DFT results

1. Sc₄GeSe₃ [Cmmm, orthorhombic]: r²SCAN volume of the conventional unit cell 331.4 Å³, number of atoms in the cell 16